Crystal & Space group & System & Theory & Remark & Result \\
\hline
TmRh2Si2 & I4/mmm, No. 139 & - & r²SCAN & - & plasma frequency 4.42 eV; v$_{F}$,rms 5.32 ×10⁵ m/s; ρ$_{0λ}$ product 15.1 ×10⁻¹⁶ Ω m²; smallest intraband plasma frequency 3.85 eV; Drude plasma energy (maximum over directions) 5.39 eV; ρ$_{0λ}$ along the best axis 10.8 ×10⁻¹⁶ Ω m² \\
Mg$_{2}$Zn$_{2}$In & No. 127 & - & r²SCAN & - & ε′(633 nm) -29; imaginary part of the dielectric function at 633 nm 17 \\
trigonal Ta$_{2}$C (01$\bar{1}$1) deposited on tetragonal NbIr (101) & - & - & r2SCAN+rVV10 & - & ideal work of separation 4.38 J m⁻²; shortest film–substrate distance 2.27 Å; junction contact potential 0.218 eV \\
SrYPd$_{2}$Al$_{4}$ & No. 38 & - & r²SCAN & - & average Bader volume of Sr 18.6 Å^3; average Bader volume of Y 17.8 Å^3; average Bader volume of Pd 32.8 Å^3; average Bader volume of Al 15.8 Å^3 \\
Fe4Co3Rh & P4/mmm & - & r²SCAN & - & volume 12 Å³ per atom \\
MnFe$_{2}$NiN & No. 123 & - & r²SCAN & - & perceptual lightness L* 73; a* -1; CIE b* -3; C* (CIELAB color) 3 \\
lead titanium oxide (PbTiO$_{3}$) & No. 15 & Ni substituting for Ti (Ni$_{Ti}$), site 4e at 0 0.7 0.25 & r2SCAN with HSE06 band edges & further charges may be stable & ZPL of the conduction-band-to-defect transition (initial charge state -1) 2.12 eV; lattice relaxation energy for electron capture by the -1 charge state 1.08 eV; mean energy of the phonons coupled to electron capture by a center of charge -1 58 meV; lower-bound Huang-Rhys factor for capture of an electron by the defect with charge -1 18.6; peak photon energy emitted if electron capture by the -1 charge state is radiative 1.04 eV \\
TeSeO & P21/m & - & r2SCAN and r2SCAN+rVV10 & has imaginary modes & high-frequency dielectric constant 9.84; refr. index 3.14; Δn 1.334; reflectance R (hν < E$_{g}$) 0.267; electronic contribution to the polarizability 11.0 Å³ per formula unit; largest ω$_{LO}$ among the polar modes 676 1/cm \\
FeTh$_{2}$Se$_{5}$ & No. 15 & at 300 K & r²SCAN & - & phonon frequency at 50% of cumulative κ$_{lat}$ (grain size 100 nm) 38 1/cm; phonon frequency at 90% of cumulative κ$_{lat}$ (grain size 100 nm) 106 1/cm \\
TlCdFI$_{2}$ & No. 11 & - & rVV10 & - & average first-shell bond length around the I site 3.064 Å \\
NbVO$_{5}$ & No. 31 & - & OFR2 & - & directional harmonic mean hole mass ⟨1/m$_{h}$*⟩⁻¹ 2.202 mₑ \\
MgBeTe$_{2}$ & No. 115 & - & r²SCAN & - & NLO coefficient d$_{powder}$ 5.91 pm/V; maximum SHG coefficient d for parallel pump and harmonic polarizations 8.07 pm/V; Miller coefficient 0.049 pm/V \\
YTa$_{2}$Fe$_{3}$ & No. 123 & - & r²SCAN & - & main component V$_{zz}$ of the EFG tensor at Y -12.9 ×10²¹ V/m²; EFG asymmetry (Y) 0.00; main component V$_{zz}$ of the EFG tensor at Ta 11.4 ×10²¹ V/m²; EFG asymmetry (Ta) 0.00; magnitude of the Ta quadrupole coupling constant 874 MHz; highest ν$_{NQR}$(Ta) 187 MHz \\
AuSe$_{6}$Br$_{2}$ & No. 2 & - & r2SCAN+rVV10 & - & per-atom electron population of the occupied Au(5d) states 9.5; occupied Au 5d band centre relative to the VBM -4.13 eV; per-atom electron population of the occupied Se(4p) states 4.0; occupied Se 4p band centre relative to the VBM -3.71 eV; per-atom electron population of the occupied Br(4p) states 5.4; occupied Br 4p band centre relative to the VBM -2.65 eV \\
Tb3Au5Zn & Cmcm & - & r²SCAN & - & density of states at the Fermi level 0.64 per eV per atom \\
Sr$_{3}$(BO$_{3}$)P & No. 194 & S substituting for P (S$_{P}$), in the growth that favours it most & r2SCAN with HSE06 band edges & further charges may be stable & formation energy (charge +1, Fermi level at VBM) -1.14 eV \\